1. Ti3GeC (Pnma, no. 62): r2SCAN meta-GGA density of states at the Fermi level 0.55 per eV per atom
2. MgTiPt14 (P4/mmm, no. 123): r2SCAN meta-GGA density of states at the Fermi level 1.05 per eV per atom
3. LaPaS3 (Pnma, no. 62): r2SCAN meta-GGA density of states at the Fermi level 0.13 per eV per atom
4. Mn5Rh6In (Immm): r2SCAN meta-GGA density of states at the Fermi level 0.59 per eV per atom
5. Ca4MgZnGa2 (R-3m, no. 166): r2SCAN meta-GGA density of states at the Fermi level 0.44 per eV per atom
6. Rh: r2SCAN meta-GGA density of states at the Fermi level 1.24 per eV per atom
7. Pd2AsSe3 (C2/m, no. 12): r2SCAN meta-GGA density of states at the Fermi level 0.36 per eV per atom
8. Rh4ZnAl3 (Pmmm, no. 47): r2SCAN meta-GGA density of states at the Fermi level 0.18 per eV per atom
9. La (Im-3m): r2SCAN meta-GGA density of states at the Fermi level 1.46 per eV per atom
10. Ni2FeGe (P21/m, no. 11): r2SCAN meta-GGA density of states at the Fermi level 0.61 per eV per atom
11. Ti6CoZn (I4/mmm, no. 139): r2SCAN meta-GGA density of states at the Fermi level 0.81 per eV per atom
12. BaMgAu2Ga (I-4m2): r2SCAN meta-GGA density of states at the Fermi level 0.47 per eV per atom